SrLaMnSnO6 (space group P1) by r²SCAN+U -> hull distance 33 meV per atom, calculated density 6.41 g cm⁻³, formation energy with SOC -2.755 eV per atom
C6H9KO8 (space group P21) by r²SCAN+rVV10 -> hull distance 153 meV per atom, energy of cohesion 4.67 eV per atom, calculated density 1.96 g cm⁻³
C10H8Cl2CuN2 (space group C2/c) by r²SCAN+rVV10 -> hull distance 248 meV per atom, energy of cohesion 5.00 eV per atom, calculated density 1.96 g cm⁻³
Be2KAsH2 (space group Cmcm) by r²SCAN -> hull distance 0.0 meV per atom, energy of cohesion 3.06 eV per atom, calculated density 2.35 g cm⁻³
Al2PbSe2S2 (space group Cccm) by r²SCAN+rVV10 -> hull distance 17 meV per atom, energy of cohesion 4.18 eV per atom, calculated density 4.67 g cm⁻³, formation energy with SOC -0.980 eV per atom
CdPmCsSe3 (space group Cmcm) by r²SCAN+rVV10 (remark: 4f levels left out) -> hull distance 0.0 meV per atom, calculated density 5.41 g cm⁻³
tetragonal CoBiO3 (space group P4mm) by r²SCAN+U -> hull distance 42 meV per atom, calculated density 7.95 g cm⁻³, formation energy with SOC -1.179 eV per atom
VCoRbF6 (space group C2/c) by r²SCAN+U -> hull distance 15 meV per atom, calculated density 3.68 g cm⁻³
K3GdB2O6 (space group Pnnm) by r²SCAN -> hull distance 0.0 meV per atom, energy of cohesion 5.67 eV per atom, calculated density 3.61 g cm⁻³
ScCoCsTe3 (space group Cmcm) by r²SCAN+rVV10 -> hull distance 27 meV per atom, energy of cohesion 3.93 eV per atom, calculated density 5.24 g cm⁻³, formation energy with SOC -1.005 eV per atom
Ti3Na2Cl8 (space group C2/m) by r²SCAN+U -> hull distance 3 meV per atom, calculated density 2.47 g cm⁻³
BaSb2Se4 (space group Cmcm) by r²SCAN+rVV10 -> hull distance 77 meV per atom, energy of cohesion 3.53 eV per atom, calculated density 5.70 g cm⁻³, formation energy with SOC -0.860 eV per atom
CeLi2CsBr6 (space group R-3) by r²SCAN+U -> hull distance 32 meV per atom, calculated density 3.33 g cm⁻³
Na2Li2SeS (space group P4mm) by r²SCAN -> hull distance 13 meV per atom, energy of cohesion 3.17 eV per atom, calculated density 2.53 g cm⁻³
HgCeSr2S5 (space group Cmc21) by r²SCAN+rVV10 -> hull distance 29 meV per atom, energy of cohesion 4.53 eV per atom, calculated density 5.07 g cm⁻³, formation energy with SOC -1.831 eV per atom
Pa2LiNa3Se6 (space group C2/m) by r²SCAN+rVV10 -> hull distance 3 meV per atom, energy of cohesion 4.48 eV per atom, calculated density 5.49 g cm⁻³, formation energy with SOC -1.566 eV per atom
Cs2NpCl4F2 (space group I4/mmm) by r²SCAN+U -> hull distance 38 meV per atom, calculated density 3.92 g cm⁻³
Ag3K3As2 (space group R-3m) by r²SCAN+rVV10 -> hull distance 0.0 meV per atom, energy of cohesion 2.72 eV per atom, calculated density 4.57 g cm⁻³
BaGdAgTe2Se (space group Cmcm) by r²SCAN+rVV10 -> hull distance 1 meV per atom, energy of cohesion 4.50 eV per atom, calculated density 6.73 g cm⁻³, formation energy with SOC -1.592 eV per atom
SbS24I3 (space group R3m) by r²SCAN+rVV10 -> hull distance 3 meV per atom, energy of cohesion 2.94 eV per atom, calculated density 2.74 g cm⁻³, formation energy with SOC -0.048 eV per atom
SbSI (space group Pnma) by r²SCAN+rVV10 -> hull distance 37 meV per atom, energy of cohesion 2.78 eV per atom, calculated density 4.75 g cm⁻³, formation energy with SOC -0.328 eV per atom [experiment: density 5.33 g/cm³ (308 K, X-ray); SbSI (phase not stated): formation enthalpy -25.4 kcal/mol, or -0.367 eV/atom (vapour pressure measurement)]
C2H3ON5 (space group P21/m) by r²SCAN+rVV10 -> hull distance 226 meV per atom, energy of cohesion 4.63 eV per atom, calculated density 1.83 g cm⁻³
NiK4Br6 (space group R-3c) by r²SCAN+U+rVV10 -> hull distance 10 meV per atom, calculated density 3.40 g cm⁻³
Cd3GeBr8 (space group R-3m) by r²SCAN+rVV10 -> hull distance 8 meV per atom, energy of cohesion 2.58 eV per atom, calculated density 5.01 g cm⁻³
C26H24CoN2O12 (space group P-1) by r²SCAN+rVV10 -> hull distance 161 meV per atom, energy of cohesion 5.14 eV per atom, calculated density 1.65 g cm⁻³
Mn5SnBr12 (space group C2/m) by r²SCAN+U+rVV10 -> hull distance 17 meV per atom, calculated density 4.45 g cm⁻³, formation energy with SOC -1.165 eV per atom
Rb6AgF8 (space group P-1) by r²SCAN -> hull distance 47 meV per atom, energy of cohesion 3.51 eV per atom, calculated density 4.17 g cm⁻³
Gd2Cl3 (space group C2/m) by r²SCAN+rVV10 -> hull distance 0.0 meV per atom, energy of cohesion 4.70 eV per atom, calculated density 5.26 g cm⁻³ [experiment: Gd2Cl3 (Cm): density 5.21 g/cm³ (single crystal, X-ray density, X-ray diffraction)]
NiAgNa2O4 (space group P2/m) by r²SCAN+U -> hull distance 79 meV per atom, calculated density 5.07 g cm⁻³
PuErK2Te4 (space group P2/m) by r²SCAN+rVV10 (remark: 4f levels left out) -> hull distance 2 meV per atom, calculated density 5.86 g cm⁻³, M_tot (excl. 4f) 0.00 μB per formula unit
KCuMgCl5 (space group C2/c) by r²SCAN+U+rVV10 -> hull distance 67 meV per atom, calculated density 2.59 g cm⁻³
C16H17ClN4OS (space group P-1) by r²SCAN+rVV10 -> hull distance 212 meV per atom, energy of cohesion 4.85 eV per atom, calculated density 1.46 g cm⁻³